Simulation summary

According to r2SCAN with HSE06 band edges, the V_{Ca} defect in triclinic calcium magnesium pyrophosphate [#2] has a PL FWHM (300 K, electron capture, initial charge -1) of 0.90 eV.
At the r2SCAN with HSE06 band edges level, the Nb_{Si} defect in orthorhombic MgSiAsP [#24] shows a PL FWHM (300 K, electron capture, initial charge +1) of 0.21 eV.
According to HSE, Nb on Mg's site in MgNb2O6 [Pbcn] (remark: further charges may be stable) has an emission bandwidth at room temperature for hole capture by a center of charge +2 of 0.67 eV.
At the r2SCAN with HSE06 band edges level, the F_{O} defect in monoclinic TiSn₉O₂₀ [#12] (site 4i at 0.06 0 0.25) (remark: further charges may be stable) shows an emission bandwidth at room temperature for hole capture by a center of charge 0 of 0.59 eV.
At the r2SCAN with HSE06 band edges level, the O_{F} defect in monoclinic CaIn₂F₈ [#12] (site 8j at 0.14 0.19 0.32) (remark: further charges may be stable) shows an emission bandwidth at room temperature for hole capture by a center of charge -1 of 0.80 eV.
At the r2SCAN with HSE06 band edges level, the N_{O} defect in rhombohedral Ba₂Mg(BO₃)₂ [#166] shows a PL FWHM (300 K, electron capture, initial charge 0) of 0.72 eV.
At the r2SCAN with HSE06 band edges level, the Ge_{Al} defect in monoclinic Al₄GeO₈ [#12] (site 4i at 0.24 0 0.64) shows an emission bandwidth at room temperature for hole capture by a center of charge -1 of 0.81 eV.
According to r2SCAN with HSE06 band edges, the Si_{Mg} defect in olivine-type Mg₂SiSe₄ (site 4a at 0 0 0) has a PL FWHM (300 K, electron capture, initial charge +1) of 0.39 eV.
According to r2SCAN with HSE06 band edges, S vacancy in KSnPS4 [P21/c] (site 4e at 0.13 0.08 0.93) (remark: further charges may be stable) has a PL FWHM (300 K, electron capture, initial charge +2) of 0.57 eV.
According to r2SCAN with HSE06 band edges, the Hf_{Ta} defect in B-tantala has a PL FWHM (300 K, electron capture, initial charge 0) of 0.67 eV.
At the r2SCAN with HSE06 band edges level, the V_{O} defect in trigonal barium metatantalate [#162] shows an emission bandwidth at room temperature for hole capture by a center of charge +1 of 0.78 eV.
According to r2SCAN with HSE06 band edges, N on O's site in scheelite-type ScVO4 [I41/a] (remark: further charges may be stable) has a PL FWHM (300 K, electron capture, initial charge 0) of 0.64 eV.
At the r2SCAN+rVV10 with HSE06 band edges level, the Te_{Zn} defect in orthorhombic ordered ZnTe₀.₈S₀.₂ [#44] (site 2a at 0 0 0) shows an emission bandwidth at room temperature for hole capture by a center of charge -1 of 0.43 eV.
At the r2SCAN with HSE06 band edges level, Li on Mg's site in MgTeO4 [P2/c] (remark: further charges may be stable) shows a PL FWHM (300 K, electron capture, initial charge 0) of 0.69 eV.
At the r2SCAN with HSE06 band edges level, the Fe_{Sb} defect in trigonal LaPdSbO₆ [#149] shows an emission bandwidth at room temperature for hole capture by a center of charge -1 of 0.42 eV.
At the r2SCAN+rVV10 with HSE06 band edges level, the Sᵢ defect in triclinic antimony thiophosphate [#2] shows an emission bandwidth at room temperature for hole capture by a center of charge -2 of 0.45 eV.
According to r2SCAN with HSE06 band edges, Sb on Ge's site in BeCdGe2P4 [I-4] (site 2b at 0 0 0.5) has an emission bandwidth at room temperature for hole capture by a center of charge 0 of 0.29 eV.
According to r2SCAN with HSE06 band edges, the V_{F} defect in hexagonal BaZn(CO₃)F₂ [#176] (remark: further charges may be stable) has an emission bandwidth at room temperature for hole capture by a center of charge -1 of 0.81 eV.
According to r2SCAN with HSE06 band edges, Li on Ca's site in Ca2SiS4 [Pnma] (site 4a at 0 0 0) has a PL FWHM (300 K, electron capture, initial charge 0) of 0.52 eV.
According to r2SCAN+rVV10 with HSE06 band edges, the F_{Te} defect in 2H-molybdenum ditelluride has an emission bandwidth at room temperature for hole capture by a center of charge 0 of 0.33 eV.
According to r2SCAN with HSE06 band edges, the Li_{Ca} defect in monoclinic Ca₅Si₂N₆ [#12] (site 4h at 0 0.24 0.5) (remark: further charges may be stable) has a PL FWHM (300 K, electron capture, initial charge 0) of 0.54 eV.
At the r2SCAN with HSE06 band edges level, the Sc_{Hf} defect in monoclinic hafnia [#14] shows a PL FWHM (300 K, electron capture, initial charge 0) of 0.63 eV.
At the r2SCAN with HSE06 band edges level, Mo on Nb's site in KNb3O8 [Cmcm] (site 8f at 0 0.37 0.06) shows an emission bandwidth at room temperature for hole capture by a center of charge 0 of 0.63 eV.
According to r2SCAN with HSE06 band edges, the V_{F} defect in orthorhombic Mg₅(BO₃)₃F [#62] has an emission bandwidth at room temperature for hole capture by a center of charge 0 of 0.83 eV.